Calculated properties

According to DFT (r2SCAN), the Mg-Ti-In compound Mg₄TiIn₅ (P4/mmm) has a Curie–Weiss temperature of -92 K.
At the optB86b-vdW level, LaAl3 (Pmmn) shows a near-Fermi-level density of states (DOS, window half-width ≈ 0.2 eV) of 0.368 states/eV per atom and an energy difference ΔE with respect to the P63/mmc phase of 50.16 meV per atom.
According to N12, the V_Mn⁰ defect in BaMg₂MnSe₄ (barium magnesium manganese selenide) (P2₁/m) (32-atom cell) (remark: doubtful: the moment doesn't fit the electron count, so bands are partly filled on this k-mesh) has a total spin magnetic moment of the cell of 4.229 μB and a largest on-site spin moment of 3.630 μB.
According to DFT (r2SCAN), L10 TiGa (P4/mmm) has a λep of 0.34, a percentage of the electron-phonon coupling constant λ from the three lowest branches of 51 %, a SC transition temperature (Tc) of 0.00 K, a Tc^aniso of 0.42 K, a phonon-enhanced Sommerfeld coefficient of 3.8 mJ/(K² mol of formula units) and a DOS at EF summed over both spin channels of 0.61 per eV per atom.
At the r²SCAN+rVV10 level, La₈Bi₃AsTe₄ (R3̄m) shows a heat of formation of -1.66 eV atom⁻¹.
According to DFT (r2SCAN), the V_Cu⁰ defect in Zr-Cu-Sn compound ZrCuSn (Pnma) (Cu-rich) has an E_f (unrelaxed) of 0.72 eV and a Δμ_tot of 0.0 μB.
According to DFT (r2SCAN), Li₂PaCoH₈ (lithium protactinium cobalt hydride) (P2/m) has an ε″ (interband, 0.5 eV) of 23, an ε″ (interband, 0.75 eV) of 12, an ε″ (interband, 1 eV) of 6.4, an ε″ (interband, 1.25 eV) of 5.1, an ε″ (interband, 1.5 eV) of 3.7 and an ε″ (interband, 2 eV) of 1.5.
At the DFT (r2SCAN) level, the Th-Ir-Au compound Th₂IrAu (Fm3̄m) shows a heat of formation of -0.65 eV atom⁻¹.
At the DFT (r2SCAN) level, Ca₂AlGeP (P2₁/m) shows a ⟨ωph⟩ of 194 cm^-1, a Debye temperature from the first moment of the phonon density of states of 371 K, a largest phonon DOS gap of 0 cm^-1, a ZPVE of 36.0 meV per atom and a specific isochoric heat capacity cv at T = 298 K of 0.544 kJ/(kg K).
At the DFT-PBEsol level, Fr₂BaCl₄ (francium barium chloride) (I4/mmm) (on the lattice of Fr2PbCl4) shows a softest optical mode frequency at q = 0 (negative if unstable) of -48.93 cm^-1.
At the hybrid DFT (HSE06) level, the V_Zn⁰ defect (11-fold site) in Cu-Zn compound Cu₅Zn₆ (Immm) (33-atom cell, Cu-rich) (remark: doubtful: it includes the strain energy of another functional's geometry) shows a formation energy E_f of 0.81 eV.
At the r²SCAN+rVV10 level, Tl₃NpCl₆ (thallium neptunium chloride) (P2₁/c) shows a hole effective mass along the b axis of 16 m0 and an effective mass of holes in the a direction of 19 m0.